Simulation summary

* hexagonal La<sub>3</sub>AgGeTe<sub>7</sub> (space group P6<sub>3</sub>, no. 173), temperature: 600 K: r2SCAN+rVV10 phonon frequency below which 50% of the heat is carried 24 1/cm, phonon frequency below which 90% of the heat is carried 64 1/cm
* monoclinic Ag<sub>3</sub>(AsO<sub>4</sub>)<sub>2</sub> (space group P2<sub>1</sub>/c, no. 14), temperature: 300 K: r²SCAN phonon frequency below which 50% of the heat is carried 39 1/cm, phonon frequency below which 90% of the heat is carried 148 1/cm